{"formula": "ZnIrSbSeS", "sg": "Pca21", "xc": "r²SCAN+rVV10", "unit cell volume [Å³]": 782.8, "number of formula units Z": 8, "volume per atom [Å³]": 19.57}
{"formula": "potassium actinium lanthanum telluride K2AcLaTe4", "sg": "P2/m", "xc": "SOGGA", "cell volume (8 atoms) [Å³]": 307.6}
{"formula": "InSbNb2O8", "sg": "C2", "xc": "DFT-r2SCAN", "unit-cell volume [Å³]": 290.6, "number of formula units Z": 2}
{"formula": "BaAgTe2Se4", "sg": "I-42m", "xc": "r²SCAN+rVV10", "unit cell volume (16 atoms) [Å³]": 452.8}
{"formula": "Mn3Ir3BeGe2", "sg": "P-62m", "xc": "DFT-r2SCAN", "unit cell volume (9 atoms) [Å³]": 123.4, "volume per atom [Å³]": 13.71}
{"formula": "manganese iron silicide Mn5Fe5Si6", "sg": "Amm2", "xc": "DFT-r2SCAN", "unit cell volume [Å³]": 384.6, "number of formula units Z": 2}
{"formula": "Cr2Mn3Al intermetallic", "sg": "P4/mmm", "xc": "MACE-MPA-0 (machine-learned potential)", "conventional cell volume [Å³]": 70.57, "number of atoms in the cell": 6, "volume per atom [Å³]": 11.76}
{"formula": "CaYSeS", "sg": "R3m", "xc": "DFT-HSE06", "conventional cell volume (hexagonal axes) [Å³]": 277.7, "number of formula units Z": 3}
{"formula": "FePtCoNi5 intermetallic", "sg": "P4/mmm", "xc": "DFT-r2SCAN", "unit cell volume [Å³]": 91.31, "number of atoms in the cell": 8}
{"formula": "LaScOS2", "sg": "P21/m", "xc": "r²SCAN+rVV10", "cell volume V (10 atoms) [Å³]": 205.9}
{"formula": "MgIrAs2Se6", "sg": "P21", "xc": "r²SCAN+rVV10", "unit cell volume (80 atoms) [Å³]": 1718}
{"formula": "TiTaCu2 intermetallic", "sg": "P-6m2", "xc": "EAM (force field)", "volume of the conventional unit cell [Å³]": 58.64, "number of formula units Z": 1, "volume per atom [Å³]": 14.66}
{"formula": "t-ZrO2", "xc": "SevenNet-l3i5 (machine-learned potential)", "cell volume V [Å³]": 70.47, "number of formula units Z": 2, "volume per atom [Å³]": 11.74}
{"formula": "mu-Nb6Fe7", "sg": "R-3m", "xc": "DFT-r2SCAN", "cell volume V (hexagonal axes) [Å³]": 564.7, "number of atoms in the cell": 39}
{"formula": "Ta3V5Mo4Os4", "sg": "P-43m", "xc": "DFT-r2SCAN", "unit cell volume (Z = 1) [Å³]": 237.4, "volume per atom [Å³]": 14.84}
{"formula": "W3Cu intermetallic", "sg": "Pm-3m", "xc": "DFT (LDA)", "conventional cell volume [Å³]": 57.13, "number of atoms in the cell": 4}
{"formula": "FeCu4Al5", "sg": "P4/mmm", "xc": "PET-OMat-S (machine-learned potential)", "volume of the conventional unit cell (10 atoms) [Å³]": 128.9}
{"formula": "Ba4AgAu3 intermetallic", "sg": "Pmm2", "xc": "DFT-r2SCAN", "volume of the unit cell (Z = 1) [Å³]": 274.3, "volume per atom [Å³]": 34.29}
{"formula": "Ba2LiAg3Sn4 intermetallic", "sg": "P-4m2", "xc": "DFT-PBEsol", "volume of the unit cell [Å³]": 258.2, "number of atoms in the cell": 10, "volume per atom [Å³]": 25.82}
{"formula": "Ga4NP2Sb", "sg": "P3m1", "xc": "r²SCAN+SOC", "unit cell volume (Z = 1) [Å³]": 158.8, "volume per atom [Å³]": 19.85}
{"formula": "potassium rhodium oxide KRh3O6", "sg": "P63/m", "xc": "DFT-r2SCAN", "unit cell volume (20 atoms) [Å³]": 308.8}
{"formula": "zirconium hafnium carbide ZrHfC2", "sg": "P4/mmm", "xc": "PET-OMat-S (machine-learned potential)", "volume of the unit cell [Å³]": 51.17, "number of formula units Z": 1, "volume per atom [Å³]": 12.79}
{"formula": "nickel nitride Ni8N", "sg": "P42/mnm", "xc": "DFT-r2SCAN", "remark": "doubtful", "cell volume V (Z = 2) [Å³]": 183.3}
{"formula": "zirconium titanium telluride ZrTi2Te6", "sg": "P-31m", "xc": "DFT (LDA)", "cell volume V [Å³]": 228.9, "number of atoms in the cell": 9}